First-principles data

Crystal; Symmetry; Case; Functional; Remark; Result
MgTiSb2O8; Cmmm, orthorhombic; temperature: 300, grain: 20; HSE06; -; "BTE-calculated κ_latt in the direction of easiest heat flow at room temperature (DFT-HSE06) 28.16 W/(m·K); directionally averaged lattice thermal conductivity κL of the isotopically pure crystal at room temperature from the HSE06 phonon BTE 22.93 W/(m·K); Γ_4ph/Γ_total of heat-carrying modes (300 K, BTE, HSE06) 3.8 %; phonon mean free path at which the normalized cumulative κL reaches 0.5 (BTE with HSE06, T = 300 K) 73.1 nm; phonon thermal conductivity along a at room temperature from the BTE with HSE06 force constants 15.67 W/(m·K); lattice thermal conductivity along the b axis at room temperature from the Boltzmann transport equation with HSE06 24.21 W/(m·K)"
KSbP2S6; P21, monoclinic; -; HSE06; -; BTE-calculated κ_latt in the direction of easiest heat flow at room temperature (DFT-HSE06) 0.46 W/(m·K)
Na3In2Hf4N8F; P3m1, trigonal; -; HSE06; -; BTE-calculated κ_latt in the direction of easiest heat flow at room temperature (DFT-HSE06) 13.63 W/(m·K)
Ca2HgCdSe4; I-42m; temperature: 300; HSE06; -; "BTE-calculated κ_latt in the direction of easiest heat flow at room temperature (DFT-HSE06) 1.69 W/(m·K); directionally averaged lattice thermal conductivity κL of the isotopically pure crystal at room temperature from the HSE06 phonon BTE 1.46 W/(m·K); Γ_4ph/Γ_total of heat-carrying modes (300 K, BTE, HSE06) 21.0 %; phonon mean free path at which the normalized cumulative κL reaches 0.5 (BTE with HSE06, T = 300 K) 20.3 nm; phonon thermal conductivity along a at room temperature from the BTE with HSE06 force constants 1.69 W/(m·K); lattice thermal conductivity along the b axis at room temperature from the Boltzmann transport equation with HSE06 1.69 W/(m·K)"
Sc7In3N2; I4/mmm, tetragonal; temperature: 300; HSE06; "without scattering by electrons; metallic, and in good metals electrons carry most of the heat; the lattice part leaves out scattering by electrons, so may be too high"; "BTE-calculated κ_latt in the direction of easiest heat flow at room temperature (DFT-HSE06) 12.05 W/(m·K); directionally averaged lattice thermal conductivity κL of the isotopically pure crystal at room temperature from the HSE06 phonon BTE 9.04 W/(m·K); phonon thermal conductivity along a at room temperature from the BTE with HSE06 force constants 12.05 W/(m·K); lattice thermal conductivity along the b axis at room temperature from the Boltzmann transport equation with HSE06 12.05 W/(m·K); κL along c at room temperature (HSE06, phonon BTE) 2.95 W/(m·K)"
Sc2SiS; I41/amd, tetragonal; temperature: 300; HSE06; "without scattering by electrons; metallic, and in good metals electrons carry most of the heat; the lattice part leaves out scattering by electrons, so may be too high"; "BTE-calculated κ_latt in the direction of easiest heat flow at room temperature (DFT-HSE06) 30.04 W/(m·K); directionally averaged lattice thermal conductivity κL of the isotopically pure crystal at room temperature from the HSE06 phonon BTE 26.77 W/(m·K); phonon thermal conductivity along a at room temperature from the BTE with HSE06 force constants 30.04 W/(m·K); lattice thermal conductivity along the b axis at room temperature from the Boltzmann transport equation with HSE06 30.04 W/(m·K); κL along c at room temperature (HSE06, phonon BTE) 19.59 W/(m·K)"
CuCdAlTe3; C222, orthorhombic; temperature: 300; HSE06; -; "BTE-calculated κ_latt in the direction of easiest heat flow at room temperature (DFT-HSE06) 4.74 W/(m·K); directionally averaged lattice thermal conductivity κL of the isotopically pure crystal at room temperature from the HSE06 phonon BTE 4.46 W/(m·K); Γ_4ph/Γ_total of heat-carrying modes (300 K, BTE, HSE06) 16.0 %; phonon mean free path at which the normalized cumulative κL reaches 0.5 (BTE with HSE06, T = 300 K) 136.0 nm; phonon thermal conductivity along a at room temperature from the BTE with HSE06 force constants 3.82 W/(m·K); lattice thermal conductivity along the b axis at room temperature from the Boltzmann transport equation with HSE06 4.74 W/(m·K)"
CdAu2O4; I41/amd, tetragonal; -; HSE06; -; BTE-calculated κ_latt in the direction of easiest heat flow at room temperature (DFT-HSE06) 19.54 W/(m·K)
UMoO6; P21/c, monoclinic; -; HSE06; -; BTE-calculated κ_latt in the direction of easiest heat flow at room temperature (DFT-HSE06) 1.01 W/(m·K)